First-principles data

[r²SCAN] LiSr2Co3O6 (Fmmm) (remark: another spin order may be lower): total spin moment = 0.58 μB per formula unit
[r²SCAN] PdBe (P213): total spin moment = 0.00 μB/formula unit
[r2SCAN+D3] BaCu2Se2 (Pnma): net magnetic moment = 0.00 μB/formula unit
[optB86b-vdW] Ta2VCo (Immm): net magnetic moment = 0.34 μB/formula unit
[r²SCAN] Mg3PoS2 (Cmc21): total spin moment = 0.00 μB/formula unit
[r²SCAN] Hf4B2O (R-3m): total magnetic moment = 0.00 μB/formula unit
[r2SCAN+rVV10] NbO2F (niobium dioxyfluoride) (Pmma): magnetic moment per formula unit = 0.00 μB
[r2SCAN+U] SrCu10O6 (C222): magnetic moment per formula unit = 0.00 μB
[r²SCAN] CrPd2Ag (P4/mmm) (remark: other calculations of this phase find no net moment): total magnetic moment per formula unit = 3.77 Bohr magnetons
[GGA-PBE] Co5PdNi4 (P3m1) (remark: another spin order may be lower): magnetic moment = 11.41 μB/formula unit
[r²SCAN] Li4Ca2MgSi2N6 (C2/m): net moment = 0.00 μB/formula unit
[GGA-PBE] ScFeCo (Cmcm): total magnetic moment per formula unit = 2.62 Bohr magnetons